First-principles data

- chalcopyrite cadmium silicon diarsenide, (001) slab, half a plane of As termination above CdSi, from the bulk band edges: DFT (r2SCAN) E_vac − E_VBM 5.3 eV
- AgPt2IrSe6 in P-31m, (0001) slab: r2SCAN+rVV10 E_vac − E_VBM 4.7 eV
- Zn3BeSe4 in I-42m, (001) slab, half a plane of Zn termination above 2 Se, from the bulk band edges: DFT (r2SCAN) E_vac − E_VBM 5.6 eV
- Ga3AsTeSe2 in Cm, (010) surface: r2SCAN+rVV10 E_vac − E_VBM 5.4 eV